First-principles data

Compound & Symmetry & Method & Absorption cross section per particle volume (C_abs/V) for a small sphere immersed in water, 400 to 700 nm [μm²/μm³] & Absorption cross section per particle volume (C_abs/V) for a small sphere immersed in water, 700 to 1350 nm [μm²/μm³] \\
\hline
CaGa₂Al₂ & P4/nmm & r2SCAN & 8.4 & 5.1 \\
YPtIn6 & P4/mmm & r2SCAN & 10 & 4.1 \\
Sr3Ni4Al2 & C2/m & r2SCAN & 25 & 6.2 \\
CaZrPt₂Ga₂ & P-3m1 & r2SCAN & 15 & 8.3 \\
Th2ScB6C3 & P6/mmm & r2SCAN & 19 & 8.9 \\
Ca₂PtZn₄Ge₃ & P-4m2 & r2SCAN & 12 & 8.1 \\
ScZr₂NiIr₂Al₃ & Amm2 & r2SCAN & 13 & 4.9 \\
WRhPt4 & Pmmm & r2SCAN & 8.5 & 2.5 \\
TaFe4In & F-43m & r2SCAN & 13 & 4.2 \\
Hf₇Bi & I4/mmm & r2SCAN & 14 & 4.9 \\
Cu₆Se₂S & C2/m & r2SCAN & 13 & 2.8 \\
SmRh₃C & Pm-3m & r2SCAN & 10 & 3.6 \\
TaNbW2S8 & Pmm2 & r²SCAN+rVV10 & 2.8 & 5.4 \\
LaInGa & Imma & r2SCAN & 15 & 5.3 \\
Nb6InSi & Pm-3 & r2SCAN & 12 & 4.5 \\
Sc₃Ir₄Ga & Pmmm & r2SCAN & 17 & 4.7 \\